First-principles data

anticotunnite cesium selenide was studied in HSE06, where its calculated band gap equals 2.9 eV.
Within HSE06@PBE, MgZnAl4O8 (space group F-43m) is found to have a calculated band gap of 6.4 eV.
Within PBEsol, GaAl2PN4 (space group I-42m) is found to have a calculated band gap of 0.0 eV.
B1 magnesium sulfide was studied in GW (G0W0@PBE), where its calculated band gap equals 4.2 eV.
Within r²SCAN, KAlTiO4 (space group P63) is found to have a calculated band gap of 5.4 eV.
Within r2SCAN+rVV10, sodium chloride (NaCl) is found to have a calculated band gap of 6.0 eV. Experimentally, it has a band gap of 8.5 eV (NaCl structure, approximate value).
SrCu2Si2 (space group I4/mmm) was studied in PBE, where its calculated band gap equals 0.0 eV.
Within HSE06, AuBe2N (space group I-42d) is found to have a calculated band gap of 0.0 eV.